| Formula | Symmetry | Method | Result |
|---|---|---|---|
| tetragonal Al2YLaO6 | P4/mmm, no. 123 | GGA-PBE | cell volume V 106.5 Å³; number of atoms in the cell 10 |
| Nb2CSe2 | R-3m | SCAN+rVV10 | volume of the unit cell (hexagonal axes, Z = 3) 263.0 Å³ |
| monoclinic InNbO4 (indium niobate) | P2_1/c, no. 14 | PET-OMat-S (machine-learned potential) | cell volume 141.8 Å³; number of formula units Z 2 |
| triclinic Pb3BaO3Cl2 | P1, no. 1 | HSE06 hybrid DFT | unit cell volume (9 atoms) 249.3 Å³; volume per atom 27.70 Å³ |
| orthorhombic AgCs2Cl4 | Cmmm, no. 65 | HSE06 hybrid DFT | conventional cell volume (28 atoms) 954.8 Å³ |
| monoclinic Sb2S2Te | Cm, no. 8 | PET-OMAD-S+D3(BJ) (machine-learned potential) | volume of the unit cell 245.7 Å³; number of atoms in the cell 10 |
| CrNi3S4 | P-43m | optB88-vdW | unit-cell volume 140.1 Å³; number of atoms in the cell 8 |
| monoclinic DyB3O6 (dysprosium metaborate) | C2/c, no. 15 | r2SCAN+rVV10 | cell volume V (80 atoms) 791.2 Å³ |
| tetragonal Sn5AuNi4 | P4/mmm, no. 123 | GGA-PBEsol | unit cell volume 168.5 Å³; number of formula units Z 1 |
| orthorhombic MoNb2O8 | Cmm2, no. 35 | AM05 | unit cell volume (Z = 2) 306.1 Å³ |
| tetragonal BiZn2Ba2SbF2 | P4mm, no. 99 | r2SCAN+SOC | conventional cell volume 197.0 Å³; number of atoms in the cell 8 |
| monoclinic Ga4BNP4 | Cm, no. 8 | r2SCAN meta-GGA | cell volume V 328.8 Å³; number of formula units Z 2 |